Y4Se3 (R-3m)
functional: r²SCAN+rVV10
DOS at the Fermi level: 0.43 per eV per atom